First-principles data

r2SCAN+SOC run on LaO9Ta3 (space group C2/m), valence-band holes finished: Seebeck coefficient α for a doping density of 1e+18/cm³ at 600 K = 768 uV/K, Seebeck coefficient α for a doping density of 1e+19/cm³ at 600 K = 569 uV/K, Seebeck coefficient α for a doping density of 1e+20/cm³ at 600 K = 371 uV/K, Seebeck coefficient α for a doping density of 1e+21/cm³ at 600 K = 173 uV/K
WC run on MAX-phase CGaTa2, uniaxial strain ∥ [1-100]: +2.4%, transverse dimensions constant finished: density of states within about 0.2 eV of the Fermi energy = 0.407 states/eV per atom
r2SCAN+rVV10 run on C12H14N2O4Zn (space group P-1) finished: principal component of the electric field gradient at the zinc site = 6.13 ×10²¹ V/m², EFG asymmetry parameter η at the Zn site = 0.72, size of the Zn NMR quadrupolar coupling CQ = 18.1 MHz, maximum zinc nuclear quadrupole resonance (NQR) frequency = 5.01 MHz
HSE06 run on B4 zinc monoxide, Va_O–In_Zn finished: pairing energy (> 0 is attractive) for EF at the VBM = -1.29 eV, pairing energy (> 0 is attractive) for EF at midgap = -0.16 eV, pairing energy (> 0 is attractive) for EF at the CBM = 0.57 eV, pairing energy (> 0 is attractive) for neutral pair from neutral constituents = 0.57 eV
HSE06 run on CsGeO2RbSe (space group C2/m) finished: theoretical smallest direct gap = 3.85 eV, bandgap calculated with spin–orbit coupling (SOC) = 3.80 eV
r2SCAN+rVV10 run on CaSn4Te5 (space group I4/mmm) finished: theoretical Kane energy EP of the lowest direct interband transition = 1.93 eV
r2SCAN run on AgIn (space group Pmmn) finished: imaginary part of the dielectric constant due to interband transitions at 3 eV = 8.1, imaginary part of the dielectric constant due to interband transitions at 5 eV = 2.1
r2SCAN with HSE06 band edges run on B2InO6Sc (space group R-3), N_O (remark: further charges may be stable) finished: unpaired electron number in the q = 0 state = 1, unpaired electron number in the q = -1 state = 0.00